r2SCAN+rVV10 run on TaLi₂NaSe₄ (P4̄2m) finished: 11 component of the elastic stiffness tensor in Voigt notation = 26.3 GPa, 12 component of the elastic stiffness tensor in Voigt notation = 1.5 GPa, 13 component of the elastic stiffness tensor in Voigt notation = 1.8 GPa, 33 component of the elastic stiffness tensor in Voigt notation = 25.4 GPa, 44 component of the elastic stiffness tensor in Voigt notation = 0.7 GPa, 66 component of the elastic stiffness tensor in Voigt notation = 2.7 GPa